1. cubic perovskite SrFeO3 [Pm-3m]: DFT-LDA total spin moment 3.41 μB per formula unit